DFT results

formula; space group; method; result
ScHO; F-43m; r2SCAN+rVV10; volume of the conventional unit cell (12 atoms) 116.4 Å³
MgHg3Se3Te; Amm2; HSE06; "cell volume V 482.6 Å³; number of formula units Z 2"